Computed values

tetragonal In1 Se1 [I4/mcm] by PET-OMAD-S (machine-learned potential) -> conventional cell volume (Z = 8) 422.8 Å³, volume per atom 26.42 Å³
MgLa2MoO6 [R-3] by PBEsol -> unit cell volume (hexagonal axes) 369.5 Å³, number of formula units Z 3, volume per atom 12.32 Å³
orthorhombic Al1 S9 Sb1 Y4 [Aea2] by r2SCAN -> volume of the unit cell 2645 Å³, number of formula units Z 8
monoclinic ordered PtS0.5Se1.5 [Pm] by r²SCAN+D3(BJ) -> unit-cell volume (12 atoms) 246.9 Å³
cubic Mo1 Ti1 [Pm-3m] by LDA -> unit cell volume 29.73 Å³, number of formula units Z 1, volume per atom 14.87 Å³
tetragonal Ba2 O1 Sn1 Sr1 [P4/mmm] by HSE06 -> volume of the unit cell 154.6 Å³, number of atoms in the cell 5
WTaTe4 [P-3m1] by LDA -> unit-cell volume (12 atoms) 298.1 Å³
Ir3Si [I4/mcm] by PET-OMAD-S (machine-learned potential) -> conventional cell volume 217.3 Å³, number of atoms in the cell 16
tetragonal Cd1 Hg2 Pb1 Se4 [I-42m] by HSE06 -> unit cell volume 509.6 Å³, number of atoms in the cell 16, volume per atom 31.85 Å³
C15 LaPt2 by PBE+D3 -> unit cell volume (24 atoms) 469.2 Å³, volume per atom 19.55 Å³
Pd2GaS3 [Cm] by r2SCAN -> unit-cell volume 462.1 Å³, number of formula units Z 4, volume per atom 19.26 Å³
triclinic Lu4 O12 Zr3 [P1] by r2SCAN -> cell volume V 240.3 Å³, number of formula units Z 1, volume per atom 12.65 Å³
triclinic ordered TeOI3.5Br0.5 [P1] by rVV10 -> cell volume (12 atoms) 452.8 Å³
tetragonal Ba1 Rh1 Si1 [P4/nmm] by optB86b-vdW -> volume of the unit cell (Z = 2) 162.3 Å³
LiSc5S8 [C2/m] by r2SCAN -> conventional cell volume (Z = 2) 565.0 Å³, volume per atom 20.18 Å³
BeCdSn2P4 [I-4] by r2SCAN -> cell volume 360.8 Å³, number of formula units Z 2